Task: estimate the r2SCAN+D3(BJ) result for MoS<sub>2</sub> (space group P2<sub>1</sub>/m, monoclinic).
Answer: volume of the unit cell (Z = 4) 217.8 Å³

Task: estimate the r2SCAN result for Ac5RuS4 (space group C2/m).
Answer: volume of the unit cell (Z = 2) 585.4 Å³ and volume per atom 29.27 Å³